r2SCAN+rVV10 run on SnMoN (P4/nmm, tetragonal) (remark: the magnetic order is undecided) finished: magnetic moment = 0.44 μB/atom
r2SCAN meta-GGA run on Fe3Ni12Zn (P4/mmm) finished: magnetic moment = 1.07 μB/atom
MN15-L run on Mn3Co4Pt (P-4m2, tetragonal) (remark: doubtful) finished: magnetic moment = 0.35 μB/atom
r2SCAN meta-GGA run on CrCo2Ir (Cmcm, orthorhombic) finished: magnetic moment = 0.24 μB/atom
r2SCAN+U run on CaCoF6 (R-3) finished: magnetic moment = 0.12 μB/atom
r2SCAN meta-GGA run on Zr5RuCu4 (P4/mmm, tetragonal) finished: magnetic moment = 0.26 μB/atom
r2SCAN+rVV10 run on Ce2FeRu3 (R-3m, rhombohedral) finished: magnetic moment = 0.00 μB/atom
r2SCAN meta-GGA run on YFe3Si2 (P6/mmm) finished: magnetic moment = 0.00 μB/atom
r2SCAN+rVV10 run on Sc7Ru2Te2 (Imm2, orthorhombic) (remark: the magnetic order is undecided) finished: magnetic moment = 0.00 μB/atom
r2SCAN+rVV10 run on Cs3ScNp2Se6 (C2/m, monoclinic) finished: magnetic moment = 0.67 μB/atom
r2SCAN+U run on KAc2UO6 (Pnnm) finished: magnetic moment = 0.10 μB/atom
r2SCAN meta-GGA run on Na3Sc2NpS6 (C2/m) finished: magnetic moment = 0.00 μB/atom
HSEsol run on Cu2ZnSnTe2Se2 (C2, monoclinic) finished: magnetic moment = 0.00 μB/atom
r2SCAN+U run on pyr-iron(III) fluoride finished: magnetic moment = 0.00 μB/atom
r2SCAN meta-GGA run on NaBa3IrO6 (R-3c, rhombohedral) finished: magnetic moment = 0.00 μB/atom
r2SCAN meta-GGA run on InAl3O6 (R32, rhombohedral) finished: magnetic moment = 0.00 μB/atom
r2SCAN meta-GGA run on K4CuV5O15Cl (P4, tetragonal) finished: magnetic moment = 0.04 μB/atom
HSE06 hybrid DFT run on Na2Ti6O13 (C2/m) finished: magnetic moment = 0.00 μB/atom
r2SCAN+U run on LiNiPdF6 (P42nm) finished: magnetic moment = 0.00 μB/atom
r2SCAN+rVV10 run on Rb2PuO2Br4 (C2/m, monoclinic) finished: magnetic moment = 0.22 μB/atom
HSE06 hybrid DFT run on MnVSe3 (P2_1/m, monoclinic), biaxially strained by +1.5% in the (001) plane finished: magnetic moment = 0.00 μB/atom
GGA-PBEsol run on TaNi (P4/mmm, tetragonal), with the lattice vectors of TaPt finished: magnetic moment = 0.00 μB/atom
r2SCAN meta-GGA run on Ba2InAlO5 (P63/mmc) finished: magnetic moment = 0.00 μB/atom
r2SCANh run on Pr2Ti2O5S2 (I4/mmm, tetragonal) (remark: 4f moments left out) finished: magnetic moment = 0.00 μB/atom
r2SCAN meta-GGA run on Cs2PbHf2O6 (P21) finished: magnetic moment = 0.00 μB/atom
r2SCAN+U run on Cu8GeSi3O16 (C222, orthorhombic) finished: magnetic moment = 0.00 μB/atom
r2SCAN+U run on BiMoO4 (Cmcm) finished: magnetic moment = 0.17 μB/atom
r2SCAN+rVV10 run on CaSn2Sb2 (Cmcm, orthorhombic) finished: magnetic moment = 0.00 μB/atom
r2SCAN meta-GGA run on YbPuRu2 (R-3m, rhombohedral) finished: magnetic moment = 0.80 μB/atom
r2SCAN meta-GGA run on La2Ir3PtSn4 (P-4m2, tetragonal) finished: magnetic moment = 0.00 μB/atom
rSCAN run on V4SeTe7 (P3m1) finished: magnetic moment = 0.33 μB/atom
DFT-LDA run on UAuCu4 (F-43m, cubic), uniaxial [001] strain of +0.8% (remark: not the ground state) finished: magnetic moment = 0.20 μB/atom